At the DFT (r2SCAN) level, Pd3CeSi2 (space group Imma, #74) shows a mean atomic volume of 17.2 Å3/atom.
According to linear response in PBEsol, with spin-orbit coupling, InPb (space group R-3m) has an e-ph coupling parameter in the presence of spin-orbit interaction of 1.42.
At the DFT (r2SCAN) level, Be2Co4CaB2 (space group P-4, #81) shows a maximum local magnetic moment of 0.75 Bohr magnetons, a saturation magnetisation μ_0M_s of 0.00 T, an abs(P(E_F)) of 0.0 % and a FM stabilisation energy against the most favourable competing order of -28 meV per magnetic atom.
At the DFT (PBE) level, Li2CaGeO4 (lithium calcium germanate) (space group I-42m, #121) (under biaxial strain of +1.5% in the (001) plane) shows an energy relative to the unstrained structure of 2.141 meV atom⁻¹ and a mean in-plane stress (negative in compression) of 2.037 GPa.
At the DFT (LDA) level, a (11-20)-oriented surface of GaN (gallium mononitride) (space group R-3m, #166) (thickness t = 6.3 Å) (remark: doubtful: it includes the strain energy of another functional's geometry) shows a surface energy of 1.86 J m⁻².
According to r2SCAN, from the optical spectrum, Ga5AgMg2Li2 (space group P4_2/m, #84) has a ħω_p (Drude) of 6.26 eV.
According to DFT (r2SCAN), CaSiAsBr3 (space group P3m1, #156) (temperature: 300, carriers: holes, doping: 19) has a ratio of POP to total scattering rate for holes in the pristine crystal at T = 300 K of 80 %, a deformation potential E_def of the valence band of 1.7 eV and an AMSET input high-frequency relative permittivity of 4.7.
At the DFT (r2SCAN) level, In2CoHf6 (space group P-62m, #189) shows a calculated band-gap energy of 0.00 eV.